Calculated properties

[HSE06] monoclinic Cd5 Hg1 S3 Te3 (Cm, No. 8), +1.6% biaxial strain parallel to (001): lattice parameter a = 16.56 angstrom, unit-cell parameter b = 4.484 angstrom, c-axis length = 10.30 angstrom, mass density = 5.608 g cm⁻³, average nearest-neighbor distance = 2.641 angstrom, shortest Hg–neighbor distance in the first coordination shell = 2.642 angstrom
[r2SCAN+D3(BJ)] monoclinic InSe: lattice parameter a = 11.73 angstrom, unit-cell parameter b = 4.104 angstrom, mass density = 5.991 g cm⁻³, average nearest-neighbor distance = 2.677 angstrom, conventional-cell β = 110.3 deg; vs observed: InSe (phase not stated): density 5.55 g/cm³